Simulation summary

1. monoclinic Rb(NH3)2I in C2/c: r²SCAN+rVV10 calculated band gap 4.15 eV
2. hexagonal LaMn6As4 in P-6m2: r2SCAN density of states at the Fermi energy 0.38 per eV per atom
3. orthorhombic YSc2Te in Cmcm: r²SCAN+rVV10 Sc spin moment magnitude (with SOC) 0.24 μ_B, total spin moment M_spin with spin–orbit coupling (SOC) 1.08 μB per formula unit
4. triclinic Tl2GeSe3 in P-1, Sb substitutional on Ge (SbGe): r²SCAN+rVV10 with HSE06 band edges emission linewidth at 300 K for hole capture by the 0 charge state 0.33 eV